We ran r2SCAN+rVV10 on LuO2H2Cl in Pnma (temp. 300 K) and found that its ω at 50% κph accumulation (100 nm grains) is 77 cm-1.

We ran SevenNet-l3i5+D3(BJ) (machine-learned potential) on Cd3Mg2Se4Te in Imm2 and found that its isotropic shear modulus μ (Hill approximation) is 13.55 GPa, its VRH-averaged elastic modulus E is 37.05 GPa, its polycrystalline Poisson's ratio ν (Hill average) is 0.367, its longitudinal wave velocity of the polycrystalline aggregate is 3.660 km s⁻¹, its polycrystalline transverse sound velocity is 1.679 km s⁻¹ and its Debye temperature derived from elastic moduli is 184.1 K.

When Co4ZrHf2Si4 in Immm is calculated with OFR2 (remark: doubtful: it includes the strain energy of another functional's geometry), the heat of formation is -0.82 eV atom⁻¹.

We ran rVV10 on an atomically thin sheet of TeAsI in P2_1/m (number of layers: 3) and found that its cleavage energy Ecl is 0.36 J/m2.